NaUI4Br2 (#5) was studied in HSE, where its calculated lowest direct bandgap equals 1.99 eV.
K2SrZn2H8 (#166) was studied in HSE, where its calculated lowest direct bandgap equals 5.16 eV and its calculated SOC-corrected band gap equals 4.94 eV.
Within HSE, CsLaMgTe3 (Cmcm) is found to have a calculated lowest direct bandgap of 2.65 eV, a calculated SOC-corrected band gap of 2.27 eV and a calculated min. direct gap (incl. SOC) of 2.39 eV.
Within r²SCAN+U, Cs2VF6 (#63) is found to have a calculated lowest direct bandgap of 1.46 eV.
Within HSE, Ac3PtO6 (#10) is found to have a calculated lowest direct bandgap of 1.64 eV.
VBO4 (#20) was studied in HSE, where its calculated lowest direct bandgap equals 4.46 eV.
Within r²SCANh, Sr2Mn2NCl5 (#113) is found to have a calculated lowest direct bandgap of 1.75 eV and a volumetric mass density of 3.27 g cm⁻³.
In2CrTiF8 (P-1) was studied in HSE, where its calculated lowest direct bandgap equals 2.51 eV.
Within HSE, C7H5NSSe (#14) is found to have a calculated lowest direct bandgap of 3.27 eV and a calculated SOC-corrected band gap of 3.23 eV.
Within HSE, Li2Mg2Hf3N6 (#12) is found to have a calculated lowest direct bandgap of 3.07 eV and a calculated SOC-corrected band gap of 2.78 eV.
Within HSE, Cs2AgVSe4 (Fddd) is found to have a calculated lowest direct bandgap of 2.23 eV and a calculated SOC-corrected band gap of 1.99 eV.
Within HSE, Zn2As2O7 (#227) is found to have a calculated lowest direct bandgap of 2.99 eV, a volumetric mass density of 6.17 g cm⁻³ and a decomposition energy (negative if stable) of 123 meV per atom.